Computed values

Li2WO4(IV), at 300 K by r²SCAN -> heat-carrier mean free path (median) 19 nm, median speed of heat-carrying phonons 2.6 km s⁻¹, median phonon scattering time for heat-carrying modes 7.1 ps
Zr2Ru4Ga3 (C2/m) by r²SCAN -> shear modulus μ 57.2 GPa, Young's modulus 156 GPa, Poisson's ratio 0.36, volumetric mass density 9.49 g/cc, bulk modulus of elasticity 188 GPa, universal anisotropic index 2.3
CsBr(110) [Pm-3m]/Gd3NbO7(100) [Cmcm] interface by r²SCAN+rVV10 -> work of separation (WoS) 0.924 J/m^2, shortest nearest-neighbor distance across the interface 2.81 Å, interfacial dipole 1.50 eV
NiSnP (P21/c) by r²SCAN -> distance between the nearest nickel and phosphorus atoms 2.24 Å, distance between the nearest tin and phosphorus atoms 2.59 Å
GeAs3 (R-3m) by r²SCAN+rVV10 -> reflectance (λ = 450 nm) 50 %, reflectance (λ = 550 nm) 47 %, reflectance (λ = 633 nm) 44 %, reflectance (λ = 650 nm) 43 %
ordered Ba0.75Sr0.25MoO4(011) surface (P1), terminated by 2 O over 2 O and BaSrMo2 and, on the other side, terminated by 2 O over 2 O and Ba2Mo2 by r²SCAN -> average surface energy 0.44 J/m^2, azimuthally averaged mean surface stress (tensile > 0) 0.8 N/m
Bi4CoFe3O12 (P1) by r²SCAN+U shifted to the HSE06 gap -> n at 589 nm along the indicatrix axis 29° from the crystallographic c axis 2.37, refractive index for 589 nm light polarised at an angle of 9° to the b-axis 2.44, 589 nm refractive index along an indicatrix axis inclined at 32° to a 2.50
Ba3ScPu2O9 (P3m1) by r²SCAN+U -> distance to the convex hull 19 meV atom⁻¹, volumetric mass density 7.59 g/cc